Task: estimate the r2SCAN+rVV10 result for monoclinic PtGeS4 (C2/m, monoclinic).
Answer: bulk-to-shear modulus ratio 1.47, longitudinal wave velocity 4.01 km/s, S-wave velocity VS 2.40 km/s, average elastic wave velocity vm 2.65 km/s, ΘD 293 K and amorphous limit of the lattice thermal conductivity 0.68 W/mK

Task: estimate the r2SCAN result for monoclinic Mg2Ir2Ga3 (C2/m, monoclinic) (remark: metallic, and in good metals electrons carry most of the heat).
Answer: bulk-to-shear modulus ratio 2.19, longitudinal wave velocity 4.28 km/s, S-wave velocity VS 2.28 km/s, average elastic wave velocity vm 2.55 km/s, ΘD 296 K and amorphous limit of the lattice thermal conductivity 0.75 W/mK

Q: What does r2SCAN give for monoclinic Ba2In2O5 (barium indate) (C2/m, monoclinic)?
A: The bulk-to-shear modulus ratio is 2.06, the longitudinal wave velocity is 4.60 km/s, the S-wave velocity VS is 2.50 km/s, the average elastic wave velocity vm is 2.79 km/s, the ΘD is 322 K and the amorphous limit of the lattice thermal conductivity is 0.80 W/mK.

Task: estimate the r2SCAN result for tetragonal ThOs2Ge2 (I4/mmm, tetragonal) (remark: metallic, and in good metals electrons carry most of the heat).
Answer: bulk-to-shear modulus ratio 2.12, longitudinal wave velocity 4.60 km/s, S-wave velocity VS 2.48 km/s, average elastic wave velocity vm 2.77 km/s, ΘD 312 K and amorphous limit of the lattice thermal conductivity 0.76 W/mK

Task: estimate the r2SCAN result for triclinic Gd2Mn3Sb4S12 (P-1, triclinic).
Answer: bulk-to-shear modulus ratio 1.69, longitudinal wave velocity 4.03 km/s, S-wave velocity VS 2.32 km/s, average elastic wave velocity vm 2.58 km/s, ΘD 274 K and amorphous limit of the lattice thermal conductivity 0.62 W/mK

Q: What does r2SCAN+rVV10 give for CuAu-type In0.5Ga0.5As?
A: The bulk-to-shear modulus ratio is 1.84, the longitudinal wave velocity is 4.56 km/s, the S-wave velocity VS is 2.56 km/s, the average elastic wave velocity vm is 2.85 km/s, the ΘD is 289 K and the amorphous limit of the lattice thermal conductivity is 0.63 W/mK.

Q: What does r2SCAN+rVV10 give for orthorhombic Rb3ScAs2 (Ibam, orthorhombic)?
A: The bulk-to-shear modulus ratio is 1.96, the longitudinal wave velocity is 3.03 km/s, the S-wave velocity VS is 1.67 km/s, the average elastic wave velocity vm is 1.86 km/s, the ΘD is 168 K and the amorphous limit of the lattice thermal conductivity is 0.32 W/mK.

Q: What does r2SCAN give for monoclinic CaP4O11 (P21/c, monoclinic)?
A: The bulk-to-shear modulus ratio is 1.41, the longitudinal wave velocity is 5.08 km/s, the S-wave velocity VS is 3.07 km/s, the average elastic wave velocity vm is 3.39 km/s, the ΘD is 408 K and the amorphous limit of the lattice thermal conductivity is 1.0 W/mK.

Task: estimate the r2SCAN result for Ti4NbPt5 (P4/mmm) (remark: metallic, and in good metals electrons carry most of the heat).
Answer: bulk-to-shear modulus ratio 2.13, longitudinal wave velocity 5.13 km/s, S-wave velocity VS 2.76 km/s, average elastic wave velocity vm 3.08 km/s, ΘD 367 K and amorphous limit of the lattice thermal conductivity 0.95 W/mK

Q: What does r2SCAN give for orthorhombic AuCrSnSe3 (Cmcm, orthorhombic) (remark: metallic, and in good metals electrons carry most of the heat)?
A: The bulk-to-shear modulus ratio is 2.19, the longitudinal wave velocity is 3.43 km/s, the S-wave velocity VS is 1.83 km/s, the average elastic wave velocity vm is 2.04 km/s, the ΘD is 213 K and the amorphous limit of the lattice thermal conductivity is 0.48 W/mK.

Q: What does r2SCAN+rVV10 give for cubic La2ZnSe4 (Fd-3m, cubic)?
A: The bulk-to-shear modulus ratio is 2.80, the longitudinal wave velocity is 3.96 km/s, the S-wave velocity VS is 1.95 km/s, the average elastic wave velocity vm is 2.19 km/s, the ΘD is 210 K and the amorphous limit of the lattice thermal conductivity is 0.45 W/mK.

Q: What does r2SCAN+rVV10 give for Sr5GeSb2 (Pnma)?
A: The bulk-to-shear modulus ratio is 1.43, the longitudinal wave velocity is 3.64 km/s, the S-wave velocity VS is 2.19 km/s, the average elastic wave velocity vm is 2.42 km/s, the ΘD is 220 K and the amorphous limit of the lattice thermal conductivity is 0.41 W/mK.